{"formula": "Ge₂Bi₂S₅", "sg": "P-3m1, trigonal", "case": "P-3m1 site ordering, fraction of unlike pairs = 14%", "xc": "LDA", "D(E) averaged from about 0.4 eV below to about 0.4 eV above E_F [states/eV per atom]": 0.184}